Simulation summary

When manganese(II) chloride (C2/m) is calculated with rev-vdW-DF2, the volume of the unit cell is 132.8 Å³, the number of formula units Z is 2 and the volume per atom is 22.14 Å³.
When ThCr2Si2-type SmCo2Si2 is calculated with r2SCAN meta-GGA, the cell volume (Z = 2) is 149.0 Å³ and the volume per atom is 14.90 Å³.
We ran DFT (PBEsol) on CrGeO<sub>4</sub> (I4<sub>1</sub>md) and found that its unit cell volume is 224.8 Å³, its number of formula units Z is 4 and its volume per atom is 9.367 Å³.
We ran HSE12s on anti-CdCl2-type diyttrium carbide and found that its unit-cell volume (hexagonal axes) is 207.8 Å³, its number of formula units Z is 3 and its volume per atom is 23.09 Å³.
We ran HSEsol on MgCdTe<sub>2</sub> (Pmc2<sub>1</sub>) and found that its cell volume is 267.9 Å³ and its number of atoms in the cell is 8.
When In<sub>3</sub>AlP<sub>4</sub> (R3m) is calculated with LDA+SOC, the volume of the unit cell (hexagonal axes) is 563.4 Å³ and the number of atoms in the cell is 24.
When Ga<sub>2</sub>Al<sub>3</sub>Sb<sub>4</sub>As (R3m) is calculated with DFT (PBE), the conventional cell volume (hexagonal axes) is 868.5 Å³ and the number of formula units Z is 3.
We ran r2SCAN meta-GGA on Cs<sub>2</sub>HgGeCl<sub>6</sub> (Amm2) and found that its unit cell volume is 617.6 Å³ and its number of atoms in the cell is 20.
We ran r2SCAN meta-GGA on Cu<sub>4</sub>SbP<sub>10</sub> (R3m) and found that its volume of the unit cell (hexagonal axes, 45 atoms) is 810.5 Å³.
When Ru2ZrGe (P4/mmm) is calculated with HSE06 hybrid DFT, the conventional cell volume is 60.09 Å³ and the number of formula units Z is 1.
We ran r2SCAN meta-GGA on RhAl<sub>4</sub>Ge (I4<sub>1</sub>/amd) and found that its unit cell volume is 418.9 Å³, its number of formula units Z is 4 and its volume per atom is 17.45 Å³.
We ran CHGNet 0.3.0+D3(BJ) (machine-learned potential) on Pb<sub>2</sub>SnTiO<sub>6</sub> (P4/mmm) and found that its unit cell volume (10 atoms) is 131.0 Å³.
When C4O2Se4 (P21/c) is calculated with r²SCAN+D3(BJ), the cell volume (20 atoms) is 379.8 Å³.
We ran r²SCAN+rVV10 on Zn<sub>3</sub>BeSe<sub>4</sub> (I-42m) and found that its conventional cell volume is 335.2 Å³, its number of atoms in the cell is 16 and its volume per atom is 20.95 Å³.
We ran PET-OMat-S (machine-learned potential) on MnCo2Zn (Fm-3m) and found that its cell volume is 181.4 Å³, its number of atoms in the cell is 16 and its volume per atom is 11.34 Å³.
We ran r2SCAN meta-GGA on MnRuGa<sub>2</sub> (Fm-3m) and found that its cell volume V (Z = 4) is 220.5 Å³.
When BaCo<sub>2</sub>F<sub>6</sub> (P-31m) is calculated with DFT (PBEsol), the unit cell volume is 138.4 Å³ and the number of atoms in the cell is 9.
When NiGaAl (Pnma) is calculated with r2SCAN meta-GGA, the cell volume V (12 atoms) is 175.7 Å³.
When FePd<sub>2</sub>Al<sub>3</sub> (P-3m1) is calculated with HSE06 hybrid DFT (remark: not the ground state; doubtful), the cell volume V (6 atoms) is 84.14 Å³ and the volume per atom is 14.02 Å³.
We ran DFT (PBEsol) on PtNiAl<sub>2</sub> (P4/mmm) and found that its unit-cell volume (4 atoms) is 52.13 Å³.
We ran r2SCAN meta-GGA on Mg<sub>3</sub>ZnIn<sub>2</sub> (P4/mmm) and found that its unit cell volume (6 atoms) is 125.8 Å³.
When Nb<sub>2</sub>CN (P3m1) is calculated with DFT (PBEsol), the cell volume V (4 atoms) is 53.43 Å³.
When CsFeO2 (Fd-3m) is calculated with r²SCAN+U, the unit cell volume (Z = 8) is 622.4 Å³ and the volume per atom is 19.45 Å³.
We ran rev-vdW-DF2 on ZrNb<sub>2</sub>Te<sub>6</sub> (P-31m) and found that its unit-cell volume (Z = 1) is 245.6 Å³ and its volume per atom is 27.29 Å³.
When Zr<sub>4</sub>Cu (I4/mmm) is calculated with r²SCAN+SOC, the volume of the unit cell (10 atoms) is 207.7 Å³ and the volume per atom is 20.77 Å³.
We ran HSE06 hybrid DFT on copper and found that its unit cell volume is 47.83 Å³ and its number of atoms in the cell is 4.
When In<sub>4</sub>PN<sub>2</sub>Sb (Pm) is calculated with HISS, the unit-cell volume (Z = 1) is 168.6 Å³.
We ran HISS on Ti<sub>2</sub>Rh<sub>4</sub>SiGe (Cmmm) and found that its unit cell volume (16 atoms) is 216.4 Å³.
We ran MACE-MPA-0 (machine-learned potential) on VFeCoGe (P4mm) and found that its cell volume (Z = 1) is 47.44 Å³ and its volume per atom is 11.86 Å³.
We ran DFT (PBEsol) on Ga<sub>3</sub>AlAs<sub>2</sub>Sb<sub>2</sub> (P3m1) and found that its unit cell volume is 204.6 Å³, its number of formula units Z is 1 and its volume per atom is 25.57 Å³.
When Cs3IrBr7 (P4/mbm) is calculated with r²SCAN+rVV10, the cell volume V (Z = 2) is 791.3 Å³.
When ScTiW<sub>2</sub>B<sub>6</sub> (I4<sub>1</sub>md) is calculated with r2SCAN meta-GGA, the cell volume V (Z = 4) is 382.0 Å³ and the volume per atom is 9.550 Å³.